| Formula | Space group | Method | Result |
|---|---|---|---|
| HfAl$_2$SrO$_6$ | R32 | DFT (r2SCAN) | unit cell volume (hexagonal axes, 30 atoms) 304.7 Å³ |
| NiPt | Pm-3m | DFT-PBE | unit cell volume 26.60 Å³; number of atoms in the cell 2 |
| ScPS | P4/nmm | DFT (LDA) | cell volume (6 atoms) 94.35 Å³; volume per atom 15.72 Å³ |
| PbCa$_3$Te$_4$ | Pmmm | r2SCAN+rVV10 | volume of the unit cell (Z = 1) 261.4 Å³ |
| MnLi$_3$N$_2$ | Ibam | DFT (r2SCAN) | volume of the unit cell (Z = 4) 221.0 Å³ |
| GaIrMnTa | F$\bar{4}$3m | DFT (r2SCAN) | unit cell volume 225.4 Å³; number of formula units Z 4 |
| barium monosilicide (BaSi) | Cmcm | DFT (r2SCAN) | volume of the unit cell 253.0 Å³; number of atoms in the cell 8; volume per atom 31.62 Å³ |
| BiYO$_2$I$_2$ | P4mm | r2SCAN+rVV10 | cell volume (6 atoms) 144.6 Å³ |
| galena (lead sulphide) | - | PBE0 | unit-cell volume 212.4 Å³; number of atoms in the cell 8 |
| HgCsAsSe$_3$ | P2$_1$/c | r2SCAN+rVV10 | volume of the unit cell (Z = 4) 765.8 Å³; volume per atom 31.91 Å³ |
| beta-YDS | C2/m | DFT-PBEsol | unit cell volume (22 atoms) 285.1 Å³; volume per atom 12.96 Å³ |
| ScAgRbCl$_5$ | C2/c | r2SCAN+rVV10 | unit-cell volume 878.1 Å³; number of atoms in the cell 32 |
| ScCl3 | R-3 | MS2 | unit cell volume (hexagonal axes) 675.4 Å³; number of formula units Z 6; volume per atom 28.14 Å³ |
| Pt$_5$Fe$_4$ | I4/mmm | DFT-PBEsol | volume of the conventional unit cell (18 atoms) 245.8 Å³; volume per atom 13.66 Å³ |
| LaIrCl | P-3m1 | r2SCAN+rVV10 | unit-cell volume (6 atoms) 160.5 Å³ |
| SnHfO$_4$ | P$\bar{4}$m2 | DFT-PBE | volume of the unit cell 70.21 Å³; number of atoms in the cell 6 |